DFT results

- Ti2Ag5B2 (Pmmn): DFT-r2SCAN cell volume 259.0 Å³, number of formula units Z 2, volume per atom 14.39 Å³
- Mg₈RhPd₂ (Immm): DFT-r2SCAN cell volume (Z = 2) 399.5 Å³
- SrScAgSe₃ (Cmcm): DFT-PBEsol cell volume 554.2 Å³, number of atoms in the cell 24
- ordered Mg₀.₅Cd₀.₅Se (Pmc2₁): r2SCAN+rVV10 cell volume 217.5 Å³, number of atoms in the cell 8
- Ta3SiC2 (P63/mmc): DFT-r2SCAN cell volume 153.5 Å³, number of formula units Z 2, volume per atom 12.79 Å³
- TaCu (P21/m): DFT-PBEsol (remark: doubtful: it relaxed to a cell whose proportions differ from the given one's by over 8%) cell volume 58.22 Å³, number of atoms in the cell 4
- CaZn₁₅Si₈O₃₂ (P1): r2SCANh cell volume 701.7 Å³, number of atoms in the cell 56
- CrRh₂S₄ (P4₁22): DFT-r2SCAN cell volume 478.8 Å³, number of atoms in the cell 28
- Bi4SeSTe4 (Pm): r2SCAN+D3(BJ) cell volume (10 atoms) 325.4 Å³
- Hf2Zn3 (Cmcm): DFT-r2SCAN cell volume (Z = 4) 343.6 Å³, volume per atom 17.18 Å³
- ordered Ti₀.₅Zr₀.₅SeTe (Pm): PBE+D3(BJ) cell volume (6 atoms) 148.2 Å³, volume per atom 24.70 Å³
- ScTaCo₂Bi₂ (Pmn2₁): MACE-MPA-0 (machine-learned potential) cell volume (Z = 2) 229.6 Å³